DFT results

## AgHg2RhF8 (P2/m, #10)
r²SCAN+rVV10 results
unit cell volume (12 atoms): 162.2 Å³

## Ti2Rh4SiGe (Cmmm, #65)
r²SCAN results
unit cell volume: 221.4 Å³
number of formula units Z: 2

## La3Ni2Ga3 (C2/m, #12)
r²SCAN results
unit cell volume (16 atoms): 356.6 Å³

## ZrTiO4 (I41/amd)
GGA-PBEsol results
unit cell volume (24 atoms): 292.4 Å³

## lithium borohydride phase III
r²SCAN+D4 results
unit cell volume (Z = 4): 196.3 Å³
volume per atom: 8.180 Å³

## Tl2Pt3S4 (P4_2/m, #84)
r²SCAN+rVV10 results
unit cell volume: 394.9 Å³
number of atoms in the cell: 18

## CoPt7 (Fm-3m, #225)
MEAM (force field) results
unit cell volume: 470.7 Å³
number of atoms in the cell: 32

## LaPd2B2C (I4/mmm, #139)
r²SCAN results
unit cell volume (12 atoms): 161.4 Å³

## Li2AgPdF6 (P1, #1)
r²SCAN results
unit cell volume: 122.4 Å³
number of formula units Z: 1

## LaFe2Si2 (I4/mmm, #139)
CHGNet 0.3.0 (machine-learned potential) results
unit cell volume (Z = 2): 166.0 Å³
volume per atom: 16.60 Å³

## Ti3In2Al (P4/mmm, #123)
rMS-RPBEl results
unit cell volume (6 atoms): 108.9 Å³

## In2Ga2Al2P3Sb2As (P1)
GGA-PBEsol results
unit cell volume: 299.7 Å³
number of atoms in the cell: 12